DFT results

Compound  Space group  Method  Electron mobility in the photodiode [cm² V⁻¹ s⁻¹]  Photodiode hole mobility μh [cm² V⁻¹ s⁻¹]
barium copper scandium selenide BaCuScSe3  Cmcm  AMSET (on r2SCAN's bands)  19.5  26.2